According to r2SCAN+U+rVV10, tetragonal RbCoBr4 [I4_1/amd, tetragonal] has a valence-band hole effective mass within the ab plane of 11 m0 and a c-axis hole effective mass of 2.6 m0.
According to TM, BaAuAgGe2 [I-4m2] has an E_form of -0.43 eV/atom.